Calculated properties

monoclinic Nb2VNiO8 (space group Cm, monoclinic)
functional: PBE+U
remark: another spin order may be lower
net magnetic moment per f.u.: 1.00 μ_B

monoclinic Al2CoIr (space group P21, monoclinic)
functional: DFT (LDA)
net magnetic moment per f.u.: 0.00 μ_B

orthorhombic AgV2Sr4O9 (space group Fmm2, orthorhombic)
functional: DFT-r2SCAN
remark: another spin order may be lower
net magnetic moment per f.u.: 1.01 μ_B

tetragonal Sn3Ni2Ca12 (space group I4/mmm, tetragonal)
functional: DFT-r2SCAN
net magnetic moment per f.u.: 0.00 μ_B